Task: estimate the HSE06 result for Ba<sub>5</sub>Bi<sub>2</sub>OSe in P4/mmm.
Answer: unit cell volume 341.1 Å³ and number of formula units Z 1

Q: What does PBE+U give for SnSiO4 in Cmmm?
A: The unit cell volume (12 atoms) is 122.5 Å³.

Q: What does HSE06 give for Pb<sub>3</sub>CdSTe<sub>3</sub> in R3m?
A: The unit cell volume (hexagonal axes) is 737.5 Å³, the number of formula units Z is 3 and the volume per atom is 30.73 Å³.

Q: What does PET-MAD-S 1.6 (machine-learned potential) give for HgF<sub>2</sub> (mercuric fluoride) in Pnma?
A: The unit cell volume (12 atoms) is 156.3 Å³ and the volume per atom is 13.03 Å³.

Task: estimate the PBEsol result for ScMoN3 in Pmc21.
Answer: unit cell volume 116.3 Å³ and number of formula units Z 2

Task: estimate the PBEsol result for Ni<sub>7</sub>Pt in Fm-3m.
Answer: unit cell volume 354.6 Å³ and number of formula units Z 4

Task: estimate the r2SCAN+rVV10 result for BaHg<sub>2</sub>In<sub>6</sub> in P4/mmm.
Answer: unit cell volume 245.7 Å³ and number of atoms in the cell 9

Task: estimate the r2SCAN result for BaEuSn<sub>2</sub>O<sub>6</sub> in Cmmm.
Answer: unit cell volume (20 atoms) 276.6 Å³